First-principles data

According to PBEsol, Ni3Ag2Cu3Al4 in P3m1 has a conventional cell volume (12 atoms) of 155.1 Å³.

According to LDA, Sb4Te2S in R-3m has a conventional cell volume (hexagonal axes) of 606.4 Å³, a number of atoms in the cell of 21 and a volume per atom of 28.88 Å³.

At the PBEsol level, Ta2NaKS6 in P4/mmm shows a conventional cell volume of 220.5 Å³ and a number of atoms in the cell of 10.

At the PBE level, SnPtNd in P-62m shows a conventional cell volume of 210.2 Å³, a number of atoms in the cell of 9 and a volume per atom of 23.36 Å³.

At the LDA level, AlB5P6 in Amm2 shows a conventional cell volume of 395.4 Å³ and a number of formula units Z of 2.

At the r2SCAN level, SnGeSi8 in Cm shows a conventional cell volume of 431.7 Å³ and a number of formula units Z of 2.

According to r2SCAN, tin monosulfide in P1 has a conventional cell volume of 210.8 Å³ and a number of formula units Z of 4.

According to rigid-ion Morse (force field), Al2SiO5 in Cmcm (remark: doubtful: it relaxed to a cell whose proportions differ from the given one's by over 8%) has a conventional cell volume (Z = 4) of 302.1 Å³.

According to PBEsol, Ga4Au3ZnMg2Sr2 in Cm has a conventional cell volume (Z = 2) of 498.8 Å³ and a volume per atom of 20.79 Å³.

According to PBEsol, Ni3PdS4 in P-43m has a conventional cell volume (8 atoms) of 124.1 Å³ and a volume per atom of 15.52 Å³.

At the r2SCAN level, BiAu in P63/mmc shows a conventional cell volume (4 atoms) of 102.6 Å³ and a volume per atom of 25.64 Å³.

At the PBEsol level, In2AsSb in P-4m2 shows a conventional cell volume of 125.5 Å³, a number of formula units Z of 1 and a volume per atom of 31.37 Å³.

According to PBEsol, HgCd4Se5 in P63mc has a conventional cell volume of 568.4 Å³ and a number of formula units Z of 2.

At the r2SCAN level, Re4Si7 in Cm shows a conventional cell volume of 601.9 Å³, a number of atoms in the cell of 44 and a volume per atom of 13.68 Å³.

At the r2SCAN+rVV10 level, ZnXe7I8F56 in C2/m shows a conventional cell volume of 2339 Å³ and a number of formula units Z of 2.

According to r2SCAN, copper zinc silicon selenide in I-4 has a conventional cell volume (16 atoms) of 338.1 Å³.